Computed values

[HSE06] Mg2Be2S3Te [Pmmm, no. 47]: calculated bandgap = 0.0 eV
[r²SCAN with HSE06 band edges] Si(100) with a Ta5Sb4 overlayer (remark: this method failed its lab check): φBn = 0.45 eV, φBp = 0.67 eV
[r²SCAN] Sc4ZrN4 [I4/m]: λ at the reflectance dip = 460 nm, minimum reflectance of the dip = 19 %
[r²SCAN] scheelite lithium lutetium fluoride: average QTAIM charge of Li = 0.92 e, average QTAIM charge of Lu = 2.38 e, average QTAIM charge of F = -0.82 e
[r²SCAN+SOC] PrAgPb [P6_3mc, no. 186], holes (remark: The undoped crystal's own electrons and holes change the coefficient by 10 μV/K or more up to 10²⁰ per cm³ at 300 K, up to 10²⁰ at 600 K and up to 10²⁰ at 900 K, and the second set's often at heavier doping and lower temperature too. Those values, of which some even have their sign reversed, hang on the overlap, and on giving electrons and holes the same relaxation time. r2SCAN can close a real gap. In the DFT code and without spin-orbit coupling, HSE06 gives these bands no gap): thermoelectric power at 900 K and a carrier density of 1e+18 cm⁻³ = -33 μV/K, thermoelectric power at 900 K and a carrier density of 1e+19 cm⁻³ = -33 μV/K, thermoelectric power at 900 K and a carrier density of 1e+20 cm⁻³ = -26 μV/K, thermoelectric power at 900 K and a carrier density of 1e+21 cm⁻³ = 40 μV/K
[r²SCAN] AgGa5Se8 [C2, no. 5]: Ga–Se nearest-neighbor distance = 2.36 Å, Ag–Se nearest-neighbor distance = 2.59 Å
[r²SCAN] CaAs2O6 [P6_3/mcm, no. 193], 300 K: intragrain lattice thermal conductivity along a for a grain size of 100 nm = 14 W/m·K, b-axis κph within one 100 nm crystallite = 14 W/m·K, lattice contribution to the thermal conductivity along c within one grain of size 100 nm = 5.2 W/m·K
[HSE06] MgCd2HgS4 [P3m1], neutral Mg vacancy, 32-atom cell: calculated width of the largest electronic gap close to EF = 1.423 eV, calculated energy gap between occupied and unoccupied states = 0.078 eV, maximum local spin moment = 0.359 μB
[r²SCAN] La2Cu4AgSn3 [P-4m2, no. 115]: interband contribution to ε2 at 3 eV = 11, interband contribution to ε2 at 5 eV = 7.6
[HSE06] TlLa5S8 [I-4, no. 82]: calculated bandgap = 2.1 eV
[r²SCAN] Au3Ag4Cu2Bi3 [P3m1, no. 156]: calculated bandgap = 0.0 eV
[PBEsol] carbon dioxide [Cc, no. 9]: calculated bandgap = 7.1 eV
[r²SCAN] LaCoN3 [P-1]: C44 = 39.2 GPa, C55 = 60.5 GPa, C66 = 37.4 GPa, C14 = 3.7 GPa, C15 = -60.0 GPa, C16 = -1.2 GPa
[r²SCAN] BeCN2 [I-42d, no. 122], 300 K: lattice thermal conductivity (κl) along [100] = 20 W/m·K, lattice thermal conductivity along the b axis = 20 W/m·K, lattice thermal conductivity along the c axis = 34 W/m·K
[r²SCAN+rVV10] CdZnSe2 [P-4m2, no. 115]: percent change in lattice parameter a per 1% change in volume = 0.36, Δc/c (%) per 1% ΔV/V = 0.28
[r²SCAN] Ta2Fe5AlB2 [P4/mbm, no. 127]: avg. Bader vol. (Ta) = 12.4 Å^3, avg. Bader vol. (Fe) = 12.3 Å^3, avg. Bader vol. (Al) = 5.5 Å^3, avg. Bader vol. (B) = 7.9 Å^3